| formula | symmetry | system | theory | remark | result |
|---|---|---|---|---|---|
| RbNbOBr₄ | C2 | at 300 K | r2SCAN+rVV10 | - | frequency at which the normalised accumulated lattice thermal conductivity reaches 50% 53 1/cm; frequency at which the normalised accumulated lattice thermal conductivity reaches 90% 799 1/cm |
| Y₂Ge₃ | Immm | (101) facet, terminated by Ge over Y and, on the other side, terminated by Y over 2 Ge | r2SCAN meta-GGA | - | γ_avg 1.06 J m-2; half the trace of the mean surface stress tensor (tensile positive) 1.0 N/m |
| La₃Ru₂Si₄ | C2/m | - | r2SCAN meta-GGA | - | lanthanum 5d density of states at the Fermi energy per eV per lanthanum atom 0.68; lanthanum 4f density of states at the Fermi energy per eV per lanthanum atom 0.091; ruthenium 4d density of states at the Fermi energy per eV per ruthenium atom 0.69; silicon 3p density of states at the Fermi energy per eV per silicon atom 0.29 |
| Pb₄Ga₄GeS₁₂ | P4̄2₁c | - | SCAN | - | formation energy from the elements -0.67 eV/atom |
| KLiHfO₃ | Cmcm | - | r2SCAN shifted to the HSE06 gap | - | refractive index along the a axis at 589 nm 1.88; refractive index nb at 589 nm 1.76; refractive index n in the crystallographic c direction at λ = 589 nm 1.83 |
| RhTi₅S₁₀ | P1̄ | - | r2SCAN meta-GGA | - | plasma frequency 1.99 eV; vF,rms 2.95 ×10⁵ m/s; ρλ 38.9 ×10⁻¹⁶ Ω m²; smallest principal plasma frequency 1.66 eV; maximum Drude plasma frequency 2.32 eV; ρλ product along the best axis 29.8 ×10⁻¹⁶ Ω m² |
| M'-type yttrium tantalate | - | +2% biaxial strain in the (100) plane | HSE06+BSE | doubtful: the result may have an error that comes from the set-up or the analysis | excitation energy of the lowest-lying bright excitonic state 5.151 eV |
| Ag (111) [Fm3̄m]/Bi₂Ru₂O₇ (111) [Fd3̄m] | - | - | r2SCAN+rVV10 | - | separation work 1.29 J m-2; minimum interfacial distance 2.27 Å |
| ternary skutterudite Rh₂Ge₃Se₃ | - | hydrogen at an interstitial site (Hᵢ), in the growth that favours it most | r2SCAN with HSE06 band edges | - | charge-state +1 formation energy (EF at the VB maximum) 1.18 eV; charge-state -1 formation energy (EF at the VB maximum) 1.54 eV |
| molybdenum trifluoride (MoF₃) | Pm3̄m | - | r2SCAN+SOC | - | net spin moment 0.75 Bohr magnetons per atom |
| Na₂LiVCl₆ | R3 | - | r2SCAN+U | - | formation energy relative to the convex hull 21 meV per atom; density 2.38 g/cm3 |
| Ca₃Al₂As₄ | C2/c | arsenic monovacancy (VAs), site 8f at 0.15 0.09 0.94 | HSE06 hybrid DFT | further charges may be stable | (+1/0) level relative to the valence band maximum 1.08 eV; (+1/0) level's depth below the conduction band minimum 0.65 eV; (0/−1) level relative to the valence band maximum 1.26 eV; (0/−1) level's depth below the conduction band minimum 0.47 eV; (−1/−3) level relative to the valence band maximum 1.68 eV; (−1/−3) level's depth below the conduction band minimum 0.05 eV |